First-principles data

| compound | space group | case | functional | cubic anharmonicity of the forces at classical thermal amplitudes as a percentage of the harmonic term | percent 4-phonon contribution to τ⁻¹ of heat-carrying phonons | wave-like tunneling share of κ_L in percent |
|---|---|---|---|---|---|---|
| Tl2Nb3Br9 | C2/m, monoclinic | evaluated at temperature T = 600 K | r²SCAN+rVV10 | 25 | 24 | 50 |
| BaSrMgTeO6 | F-43m | at 300 K | r2SCAN | 13 | 41 | 14 |
| ZnGaAlSe4 | I-4 | at 300 K | r2SCAN | 18 | 8 | 1 |
| Ca3Ce2ZrN6 | C2/m, monoclinic | evaluated at temperature T = 300 K | r2SCAN | 12 | 7 | 8 |
| Cd4Te2SeS | I-42m, tetragonal | evaluated at temperature T = 300 K | r²SCAN+rVV10 | 24 | 29 | 3 |
| Ba2HfSnO6 | Fm-3m, cubic | evaluated at temperature T = 300 K | r2SCAN | 14 | 11 | 4 |